Rb4KHg3F12 (Im-3m); r2SCAN; energy above hull 1 meV/atom; cohesive energy 3.04 eV/atom; states at Fermi level 0.29 per eV per atom; unenhanced Sommerfeld coefficient 13.8 mJ/(mol K²); density 5.23 g/cm³; formation energy with spin-orbit coupling -2.251 eV/atom
AuLa₂Pd (Pmc2₁); r2SCAN; energy above hull 4 meV/atom; cohesive energy 4.71 eV/atom; states at Fermi level 0.84 per eV per atom; unenhanced Sommerfeld coefficient 7.88 mJ/(mol K²); density 9.06 g/cm³; formation energy with spin-orbit coupling -0.882 eV/atom
CeMgPd (P-62m); r2SCAN; energy above hull 0.0 meV/atom; cohesive energy 3.86 eV/atom; states at Fermi level 0.94 per eV per atom; unenhanced Sommerfeld coefficient 6.66 mJ/(mol K²); density 6.44 g/cm³
Pd₃Zn₄ (Immm); r2SCAN; energy above hull 15 meV/atom; cohesive energy 3.12 eV/atom; states at Fermi level 0.23 per eV per atom; unenhanced Sommerfeld coefficient 3.85 mJ/(mol K²); density 9.90 g/cm³